First-principles data

We ran MACE-MPA-0 (machine-learned potential) on WNi2Cu (P4/mmm, No. 123) and found that its unit-cell volume (4 atoms) is 50.29 Å³ and its volume per atom is 12.57 Å³. When Ir8Pt3Hg3CdGa3Al6 (Pmm2) is calculated with DFT (r2SCAN), the unit-cell volume (24 atoms) is 364.3 Å³ and the volume per atom is 15.18 Å³.